crystal	symmetry	system	theory	remark	result
N$_2$OSi$_2$	Cmc2$_1$	point defect $\mathrm{Au_{i}}$, at the defect's most favorable μ limit	r2SCAN with HSE06 band edges	-	formation energy with Fermi level at valence band top (charge +1) 0.85 eV; formation energy with Fermi level at valence band top (charge 0) 4.43 eV; formation energy with Fermi level at valence band top (charge -1) 8.41 eV
CaCuSb	P6$_3$/mmc	point defect $\mathrm{Sn_{Sb}}$, at the defect's most favorable μ limit	r2SCAN with HSE06 band edges	-	formation energy with Fermi level at valence band top (charge 0) -0.10 eV; formation energy with Fermi level at valence band top (charge -1) -0.09 eV
Li3DySb2	P-3m1	Dy vacancy, in the growth that favours it most	r2SCAN with HSE06 band edges	further charges may be stable	formation energy with Fermi level at valence band top (charge 0) 1.22 eV; formation energy with Fermi level at valence band top (charge -1) 1.23 eV; formation energy with Fermi level at valence band top (charge -2) 1.25 eV; formation energy with Fermi level at valence band top (charge -3) 1.29 eV
MgZnSeS	R3m	interstitial H, in the growth that favours it most	r2SCAN with HSE06 band edges	-	formation energy with Fermi level at valence band top (charge +1) 0.50 eV; formation energy with Fermi level at valence band top (charge -1) 3.80 eV
BaHgSe$_2$	Pmc2$_1$	point defect $\mathrm{Se_{Hg}}$, 2b position, fractional coordinates 0.5, 0.35, 0.84, optimal growth conditions for forming the defect	r2SCAN+rVV10 with HSE06 band edges	further charges may be stable	formation energy with Fermi level at valence band top (charge +2) 0.04 eV; formation energy with Fermi level at valence band top (charge +1) 0.33 eV; formation energy with Fermi level at valence band top (charge 0) 0.86 eV; formation energy with Fermi level at valence band top (charge -1) 1.96 eV; formation energy with Fermi level at valence band top (charge -2) 3.05 eV
SiSe2	P21/c	Mn on Si's site, site 4e at 0.34 0.15 0.72, in the growth that favours it most	r2SCAN+rVV10 with HSE06 band edges	-	formation energy with Fermi level at valence band top (charge -1) 2.32 eV; formation energy with Fermi level at valence band top (charge -2) 4.67 eV
NdPS	Pnma	point defect $\mathrm{F_{S}}$, 4c site (0.01, 0.25, 0.32), most favorable growth conditions for this defect	r2SCAN with HSE06 band edges	-	formation energy with Fermi level at valence band top (charge +1) 0.15 eV; formation energy with Fermi level at valence band top (charge 0) 0.90 eV
ordered Mg$_{0.75}$Hg$_{0.25}$S	Pmn2$_1$	point defect $\mathrm{N_{S}}$, 4b position, fractional coordinates 0.24, 0.34, 0.13, optimal growth conditions for forming the defect	r2SCAN with HSE06 band edges	further charges may be stable	formation energy with Fermi level at valence band top (charge +3) 2.31 eV; formation energy with Fermi level at valence band top (charge +2) 2.54 eV; formation energy with Fermi level at valence band top (charge +1) 3.06 eV; formation energy with Fermi level at valence band top (charge -1) 5.26 eV
BaDy2PdO5	P4/mbm	Mg on Dy's site, in the growth that favours it most	r2SCAN with HSE06 band edges	further charges may be stable	formation energy with Fermi level at valence band top (charge 0) 1.91 eV; formation energy with Fermi level at valence band top (charge -1) 2.55 eV
Rb4Th2(P2Se6)3	P-1	As on Se's site, site 2i at 0.11 0.27 0.83, in the growth that favours it most	r2SCAN+rVV10 with HSE06 band edges	-	formation energy with Fermi level at valence band top (charge +1) 0.41 eV; formation energy with Fermi level at valence band top (charge 0) 1.24 eV; formation energy with Fermi level at valence band top (charge -1) 2.26 eV
F$_6$Na$_2$RbTm	R3	point defect $\mathrm{H_{i}}$, at the defect's most favorable μ limit	r2SCAN with HSE06 band edges	-	formation energy with Fermi level at valence band top (charge +1) -3.49 eV; formation energy with Fermi level at valence band top (charge 0) 3.28 eV; formation energy with Fermi level at valence band top (charge -1) 8.37 eV
Cd$_2$Mg$_2$SeTe$_3$	C2	point defect $\mathrm{V_{Te}}$, 2a position (0, 0.26, 0), optimal growth conditions for forming this defect	r2SCAN+rVV10 with HSE06 band edges	further charges may be stable	formation energy with Fermi level at valence band top (charge +2) -0.25 eV; formation energy with Fermi level at valence band top (charge 0) 1.96 eV